Simulation summary

Q: What does r²SCAN give for TlC3H2Se (No. 2)?
A: The convex hull distance ΔE_hull is 188 meV atom⁻¹, the atomization energy per atom is 4.60 eV per atom, the mass density is 4.84 g/cm³ and the formation energy per atom including spin-orbit coupling is 0.007 eV per atom.

Q: What does r²SCAN+rVV10 give for InTeS (No. 14)?
A: The convex hull distance ΔE_hull is 58 meV atom⁻¹, the atomization energy per atom is 3.24 eV per atom, the mass density is 5.50 g/cm³ and the formation energy per atom including spin-orbit coupling is -0.493 eV per atom.

Task: estimate the r²SCAN+U result for MnKCl3 (No. 62).
Answer: convex hull distance ΔE_hull 5 meV atom⁻¹ and mass density 2.67 g/cm³
When MnKCl3 (tetragonal perovskite) is measured, the density is 2.67 g/cm³ (flotation in toluene).

Q: What does r²SCAN+rVV10 give for Cs2Ag3Br5 (C2/m)?
A: The convex hull distance ΔE_hull is 8 meV atom⁻¹, the atomization energy per atom is 2.93 eV per atom and the mass density is 5.20 g/cm³.

Task: estimate the r²SCAN result for HfSr7N6 (No. 60).
Answer: convex hull distance ΔE_hull 25 meV atom⁻¹, atomization energy per atom 4.37 eV per atom, mass density 5.17 g/cm³ and formation energy per atom including spin-orbit coupling -0.962 eV per atom

Q: What does r²SCAN+rVV10 give for C5H4N6O4 (No. 29)?
A: The convex hull distance ΔE_hull is 594 meV atom⁻¹, the atomization energy per atom is 4.64 eV per atom and the mass density is 1.75 g/cm³.

Q: What does r²SCAN+rVV10 give for OsAg2Cl4F2 (No. 12)?
A: The convex hull distance ΔE_hull is 74 meV atom⁻¹, the atomization energy per atom is 3.39 eV per atom, the mass density is 4.77 g/cm³ and the formation energy per atom including spin-orbit coupling is -0.952 eV per atom.

Q: What does r²SCAN give for ussingite (Na2AlSi3O9H)?
A: The convex hull distance ΔE_hull is 0.0 meV atom⁻¹, the atomization energy per atom is 5.73 eV per atom and the mass density is 2.53 g/cm³.
Measurements on it find a density of 2.51 g/cm³ (ussingite).

Task: estimate the r²SCAN+rVV10 result for Au2CsPSe4 (No. 23).
Answer: convex hull distance ΔE_hull 48 meV atom⁻¹, atomization energy per atom 3.26 eV per atom, mass density 6.07 g/cm³ and formation energy per atom including spin-orbit coupling -0.405 eV per atom

Q: What does r²SCAN+rVV10 give for Cs3AcSb2O6 (P-3m1)?
A: The convex hull distance ΔE_hull is 0.0 meV atom⁻¹, the atomization energy per atom is 4.58 eV per atom, the mass density is 5.66 g/cm³ and the formation energy per atom including spin-orbit coupling is -2.175 eV per atom.

Task: estimate the r²SCAN+rVV10 result for CuAg2Cl2F (No. 36).
Answer: convex hull distance ΔE_hull 97 meV atom⁻¹, atomization energy per atom 3.15 eV per atom and mass density 5.72 g/cm³

Q: What does r²SCAN give for NiCo3Cr8S16 (R3m)?
A: The convex hull distance ΔE_hull is 5 meV atom⁻¹, the atomization energy per atom is 4.28 eV per atom and the mass density is 3.99 g/cm³.